Calculated properties

Compound & Symmetry & Case & Theory & Remark & Result \\
\hline
CuAlTeSe & I2$_1$2$_1$2$_1$, #24 & hole carriers & r2SCAN+SOC & The undoped crystal's own electrons and holes change the coefficient by 10 μV/K or more up to 10¹⁸ per cm³ at 900 K, and the second set's often at heavier doping and lower temperature too. Those values hang on the gap, and on giving electrons and holes the same relaxation time. r2SCAN usually makes a gap too narrow. HSE06 gives these bands a gap of 1.70 eV & largest ratio of power factor to scattering time at room temperature 14 ×10¹⁰ W/(m K² s); largest ratio of power factor to scattering time at 600 K 39 ×10¹⁰ W/(m K² s); largest ratio of power factor to scattering time at 900 K 58 ×10¹⁰ W/(m K² s) \\
AlGeS & R$\bar{3}$m, #166 & mobile electrons & r2SCAN+SOC & The undoped crystal's own electrons and holes change the coefficient by 10 μV/K or more up to 10¹⁸ per cm³ at 600 K and up to 10¹⁹ at 900 K, and the second set's often at heavier doping and lower temperature too. Those values hang on the gap, and on giving electrons and holes the same relaxation time. r2SCAN usually makes a gap too narrow. HSE06 gives these bands a gap of 0.78 eV & largest ratio of power factor to scattering time at room temperature 16 ×10¹⁰ W/(m K² s); largest ratio of power factor to scattering time at 600 K 42 ×10¹⁰ W/(m K² s); largest ratio of power factor to scattering time at 900 K 80 ×10¹⁰ W/(m K² s) \\
Rb$_3$Sb$_2$Br$_9$ & P$\bar{3}$m1, #164 & mobile electrons & HSE06+SOC & - & largest ratio of power factor to scattering time at room temperature 11 ×10¹⁰ W/(m K² s); largest ratio of power factor to scattering time at 600 K 20 ×10¹⁰ W/(m K² s); largest ratio of power factor to scattering time at 900 K 26 ×10¹⁰ W/(m K² s) \\
AgZn$_2$GaSe$_4$ & Pm, #6 & hole carriers & HSE06+SOC & - & largest ratio of power factor to scattering time at room temperature 4.7 ×10¹⁰ W/(m K² s); largest ratio of power factor to scattering time at 600 K 14 ×10¹⁰ W/(m K² s); largest ratio of power factor to scattering time at 900 K 23 ×10¹⁰ W/(m K² s) \\
LaAuSn & P63mc & holes & r2SCAN+SOC & The undoped crystal's own electrons and holes change the coefficient by 10 μV/K or more up to 10²⁰ per cm³ at 300 K, up to 10²⁰ at 600 K and up to 10²⁰ at 900 K, and the second set's often at heavier doping and lower temperature too. Those values, of which some even have their sign reversed, hang on the overlap, and on giving electrons and holes the same relaxation time. r2SCAN can close a real gap & largest ratio of power factor to scattering time at room temperature 4.4 ×10¹⁰ W/(m K² s); largest ratio of power factor to scattering time at 600 K 14 ×10¹⁰ W/(m K² s); largest ratio of power factor to scattering time at 900 K 23 ×10¹⁰ W/(m K² s) \\
Li$_3$AlMo$_2$O$_6$(AsO$_4$)$_2$ & P$\bar{1}$, #2 & mobile electrons & HSE06+SOC & - & largest ratio of power factor to scattering time at room temperature 8.3 ×10¹⁰ W/(m K² s); largest ratio of power factor to scattering time at 600 K 11 ×10¹⁰ W/(m K² s); largest ratio of power factor to scattering time at 900 K 11 ×10¹⁰ W/(m K² s) \\
Ag$_3$Bi$_3$SnSe$_8$ & R$\bar{3}$m, #166 & hole carriers & HSE06+SOC & - & largest ratio of power factor to scattering time at room temperature 22 ×10¹⁰ W/(m K² s); largest ratio of power factor to scattering time at 600 K 66 ×10¹⁰ W/(m K² s); largest ratio of power factor to scattering time at 900 K 100 ×10¹⁰ W/(m K² s) \\
half-Heusler LuNiBi & F-43m & holes & HSE06+SOC & - & largest ratio of power factor to scattering time at room temperature 4.2 ×10¹⁰ W/(m K² s); largest ratio of power factor to scattering time at 600 K 11 ×10¹⁰ W/(m K² s); largest ratio of power factor to scattering time at 900 K 18 ×10¹⁰ W/(m K² s) \\
CuCdAlTe$_3$ & Cm, #8 & mobile electrons & r2SCAN+SOC & - & maximum S²σ/τ at room temperature for abs(S) ≥ 100 μV/K 1.8 ×10¹⁰ W/(m K² s) \\
LaBi (lanthanum bismuthide) & Fm$\bar{3}$m, #225 & mobile electrons & r2SCAN+SOC & The undoped crystal's own electrons and holes change the coefficient by 10 μV/K or more up to 10²⁰ per cm³ at 300 K, up to 10²¹ at 600 K and up to 10²¹ at 900 K, and the second set's often at heavier doping and lower temperature too. Those values hang on the overlap, and on giving electrons and holes the same relaxation time. r2SCAN can close a real gap. HSE06 gives these bands no gap & largest ratio of power factor to scattering time at room temperature 2.4 ×10¹⁰ W/(m K² s); largest ratio of power factor to scattering time at 600 K 9.4 ×10¹⁰ W/(m K² s); largest ratio of power factor to scattering time at 900 K 19 ×10¹⁰ W/(m K² s) \\
MgZnTe$_2$ & I$\bar{4}$2d, #122 & hole carriers & HSE06+SOC & - & largest ratio of power factor to scattering time at room temperature 6.7 ×10¹⁰ W/(m K² s); largest ratio of power factor to scattering time at 600 K 19 ×10¹⁰ W/(m K² s); largest ratio of power factor to scattering time at 900 K 36 ×10¹⁰ W/(m K² s) \\
AlAsO$_3$ (aluminum arsenite) & R$\bar{3}$, #148 & hole carriers & r2SCAN+SOC & - & largest ratio of power factor to scattering time at room temperature 4.7 ×10¹⁰ W/(m K² s); largest ratio of power factor to scattering time at 600 K 12 ×10¹⁰ W/(m K² s); largest ratio of power factor to scattering time at 900 K 18 ×10¹⁰ W/(m K² s) \\